| formula | space group | case | functional | remark | result |
|---|---|---|---|---|---|
| Ge9Si | I-4 | temperature: 300, mass of: Si, mass: 72.6 | Boltzmann equation in r2SCAN, with Si's mass set to 72.6 | - | wave-like tunneling fraction of the lattice thermal conductivity at 300 K from the Boltzmann transport equation in r2SCAN with the mass of one element altered 0.65 %; four-phonon scattering fraction for heat-carrying modes at 300 K from the Boltzmann transport equation with r2SCAN and an altered atomic mass for one element 7.0 %; κ-weighted median phonon MFP at 300 K with mass substitution on one element (Boltzmann transport, r2SCAN meta-GGA) 311.0 nm; κ$_{L}$ along a at 300 K (BTE, r2SCAN, one element's mass modified) 53.54 W/m·K; κ$_{l}$,b (300 K, BTE, r2SCAN, mass substitution on one element) 53.54 W/m·K; r²SCAN Boltzmann transport lattice thermal conductivity κ$_{lat}$ along c at 300 K with an artificial mass for one element 51.30 W/m·K |
| Ca$_{3}$Al | Pnma | - | r2SCAN meta-GGA | - | formation enthalpy -0.14 eV/atom |
| AgBiW$_{2}$O$_{8}$ (silver bismuth tungstate) | C2/m | holes in the valence band | r2SCAN with spin–orbit coupling | The holes are so heavy that they may hop rather than move in bands, which the calculation assumes | 300 K Seebeck coefficient when doped to 1e+18 carriers per cubic centimeter 717 uV/K; 300 K Seebeck coefficient when doped to 1e+19 carriers per cubic centimeter 518 uV/K; 300 K Seebeck coefficient when doped to 1e+20 carriers per cubic centimeter 321 uV/K; 300 K Seebeck coefficient when doped to 1e+21 carriers per cubic centimeter 126 uV/K |
| BaMg$_{2}$Sb$_{2}$ | P$\bar{3}$m1 | Mg interstitial | r2SCAN+rVV10 with HSE06 band edges | further charges may be stable | trap level E$_{t}$ − E$_{v}$ (+2/+1) 1.27 eV; trap depth E$_{c}$ − E$_{t}$ (+2/+1) 0.09 eV; trap level E$_{t}$ − E$_{v}$ (+1/0) 1.34 eV; donor ionization energy (+1/0) 0.02 eV |
| Nb$_{4}$Ni$_{2}$N | Fd$\bar{3}$m | dilute O incorporated on the N sublattice | r2SCAN meta-GGA | with a chemical potential of -3.5 eV for the replaced atom | enthalpy of dissolution of the solute from its elemental form -4.57 eV |
| YNbON$_{2}$ | P1 | - | r2SCAN meta-GGA | - | ΔE$_{hull}$ 48 meV/atom; cohesive energy E$_{c}$ 6.71 eV/atom; mass per unit volume 6.03 g/cm^3 |
| V$_{6}$NiPt | Pm$\bar{3}$ | - | r2SCAN meta-GGA | - | average interband contribution to Im(ε) in the 800–2500 nm range 67 |
| KCeTeBr$_{2}$ | Cmcm | - | r2SCAN+rVV10 | - | volume 37.1 Å³ per atom |
| GaNb2F11 | Ibam | - | HSE06 hybrid DFT | - | computed E$_{g}$^dir 3.79 eV; computed band gap with SOC 3.74 eV |
| Au$_{4}$Ge$_{2}$Bi$_{3}$ | P$\bar{1}$ | - | r2SCAN meta-GGA | - | spectral reflectance R(λ) at 450 nm 71 %; spectral reflectance R(λ) at 550 nm 71 %; spectral reflectance R(λ) at 633 nm 72 %; spectral reflectance R(λ) at 650 nm 72 % |
| YAcPuO$_{6}$ | P$\bar{3}$1c | - | r2SCAN meta-GGA | - | volume 16.6 Å³ per atom |
| TiMoZn6 | P4/mmm | - | r2SCAN meta-GGA | - | shear modulus of elasticity 74.7 GPa; elastic modulus 189 GPa; transverse contraction ratio 0.26; mass per unit volume 7.82 g/cm^3; bulk modulus under hydrostatic loading 133 GPa; universal anisotropy index (5G_V/G$_{R}$ + K$_{V}$/K$_{R}$ − 6) 0.54 |